{"compound": "YSF", "space_group": "P63/mmc", "system": "holes", "method": "HSE06+SOC", "(PF/τ)_max (300 K) [×10¹⁰ W/(m K² s)]": 8.6, "(PF/τ)_max (600 K) [×10¹⁰ W/(m K² s)]": 21, "(PF/τ)_max (900 K) [×10¹⁰ W/(m K² s)]": 32}
{"compound": "Cu2NiTe3", "space_group": "P21/m", "method": "r²SCAN+rVV10", "Cu 3d partial density of states at the Fermi level per eV per Cu atom": 0.25, "Ni 3d partial density of states at the Fermi level per eV per Ni atom": 0.88, "Te 5s partial density of states at the Fermi level per eV per Te atom": 0.016, "Te 5p partial density of states at the Fermi level per eV per Te atom": 0.75}
{"compound": "MnGaAl2", "space_group": "I4/mmm", "method": "LDA", "lowest optical phonon frequency at Γ (imaginary shown as negative) [cm^-1]": 174.4}
{"compound": "Au5Zn5Al", "space_group": "P-1", "method": "r2SCAN", "nearest-neighbour Au–Zn distance [Å]": 2.57, "nearest-neighbour Au–Al distance [Å]": 2.63}
{"compound": "MoB3", "space_group": "R-3m", "method": "r2SCAN", "superconducting transition temperature for μ* = 0.10 [K]": 0.00, "superconducting transition temperature for μ* = 0.16 [K]": 0.00}
{"compound": "CePd2In", "space_group": "P63/mmc", "system": "(10-10) surface, 11.9 Å film", "method": "PBEsol", "electronic DOS in a window of about ±0.2 eV centered on the Fermi energy [states/eV per atom]": 2.348, "largest on-site spin moment [μ_B]": 0.851}
{"compound": "Ca4Y2Al7Cr2SiO24", "space_group": "P1", "method": "r²SCAN+U", "remark": "the magnetic order is undecided", "net spin moment [μ_B/atom]": 0.07}
{"compound": "TaNb11", "space_group": "Immm", "system": "-1% biaxial strain in the (010) plane", "method": "r2SCAN", "V/N [Å³/atom]": 17.9}
{"compound": "Ga4Al4As5Sb3", "space_group": "P3m1", "method": "vdW-DF-cx", "computed HOMO-LUMO gap [eV]": 0.000}
{"compound": "La4Zn3Ge", "space_group": "P4/mmm", "method": "r2SCAN", "La 5d partial density of states at the Fermi level per eV per La atom": 1.26, "La 4f partial density of states at the Fermi level per eV per La atom": 0.14, "Zn 3d partial density of states at the Fermi level per eV per Zn atom": 0.016, "Ge 4s partial density of states at the Fermi level per eV per Ge atom": 0.036, "Ge 4p partial density of states at the Fermi level per eV per Ge atom": 0.50}
{"compound": "K4Al3Si3O12Cl", "space_group": "P-43n", "method": "r2SCAN", "compression modulus [GPa]": 80}
{"compound": "Zr5Sb3S", "space_group": "P63/mcm", "method": "r2SCAN", "remark": "without LO-TO splitting", "highest optical phonon frequency at Γ [cm^-1]": 406}
{"compound": "Na2MoO4", "space_group": "Fd-3m", "method": "r²SCAN+rVV10", "modulus of elasticity in shear [GPa]": 35, "elastic modulus (E) [GPa]": 90}
{"compound": "Ca5CuGa4", "space_group": "P4/mmm", "method": "r2SCAN", "λ at the reflectance dip [nm]": 460, "reflectivity at the dip [%]": 48}
{"compound": "Rb2SiAs2", "space_group": "Ibam", "system": "at 300 K", "method": "r²SCAN+rVV10", "κ_ph ∥ a [W/mK]": 0.99, "lattice thermal conductivity along [010] [W/mK]": 0.80, "lattice part of the thermal conductivity along c [W/mK]": 2.6}
{"compound": "In(NH3)(NH2)F2", "space_group": "P21/c", "system": "holes", "method": "r²SCAN+SOC", "(PF/τ)_max (300 K) [×10¹⁰ W/(m K² s)]": 11, "(PF/τ)_max (600 K) [×10¹⁰ W/(m K² s)]": 15, "(PF/τ)_max (900 K) [×10¹⁰ W/(m K² s)]": 15}